DFT results

tellurium [#152] by AFQMC on cohesion (with the RPA's size correction) → cohesive energy by AFQMC 2.38 eV per atom, share of the cohesive energy that comes from correlation 89 % [measured: cohesive energy 196.7 kJ/mol (standard enthalpy of atomisation)]
V2CdC [P63/mmc] by DFT (r2SCAN) (remark: the magnetic order is undecided) → largest atomic moment 0.08 μB, magnetisation 0.04 T, size of the spin polarisation at Fermi level 18 %, lead of parallel spins over the best other order 1 meV per magnetic atom
C12H16I3KMnO15 [P1] by r2SCAN+U+rVV10 → gap slope with pressure -25.4 meV/GPa, calculated gap slope with log volume 0.51 eV, calculated least direct gap slope with log volume 0.36 eV, log moment slope with log volume 0.00, hydrostatic bulk modulus 19.9 GPa
F-43m ZnS(110) on R3c BiFeO3(11-20) by r2SCAN+rVV10 → work of separation 1.06 J/m², shortest distance across 1.95 Å, interface dipole 1.29 eV
KNbO3/KTaO3 heterojunction, pseudomorphic on BaGeO3(001) by a dielectric-dependent hybrid + SOC → hole barrier from the first layer into the second 0.205 eV, calculated first layer's gap 2.968 eV, calculated second layer's gap 3.846 eV
cobalt aluminum silicide Co3Al2Si3 [#2], (10-1) surface plane, top layer CoAl, then Si by DFT (r2SCAN) → tensile surface stress averaged over directions 2.3 N/m
intermetallic CaTi2Ga4 [#139], neutral vacant Ti site (VTi), 28-atom cell, chemical potentials of the pure elements by SOGGA (remark: doubtful: it includes the strain energy of another functional's geometry) → formation energy 2.04 eV
intermetallic TiVMoMn [#216] by DFT (r2SCAN) → magnetisation 0.30 T, spin polarisation at Fermi level -66 %
C16H17ClO4 [P-1] by r2SCAN+rVV10 → electrons per atom (filled shells, Cl 3p) 5.1, band centre from the valence band top (filled shells, Cl 3p) -3.73 eV
Ba4SbBr5 [C2/m] by PET-MAD-S 1.6 (machine-learned potential) → volume 40.5 Å³/atom
intermetallic Ca2Ir2Ga [#15] by DFT (r2SCAN) → wavelength (dip in reflectance) 430 nm, reflectance (dip in reflectance) 43 %
CsKAg2O4 [C2], -3% biaxial strain in the (001) plane, other dimensions held by DFT (r2SCAN) → calculated smallest direct gap 1.764 eV